GdFeSb₃ in Pbcm; r2SCAN; cell volume (Z = 8) 962.4 Å³; volume per atom 24.06 Å³
Pt₃TeSe₅ in Cm; rev-vdW-DF2; cell volume (Z = 2) 386.1 Å³; volume per atom 21.45 Å³
Hg₃SSe₂ in Cmc2₁; PET-OMAD-S (machine-learned potential); cell volume (Z = 4) 662.1 Å³
HfZrTiN₃ in C2/c; r2SCAN; cell volume 267.4 Å³; number of formula units Z 4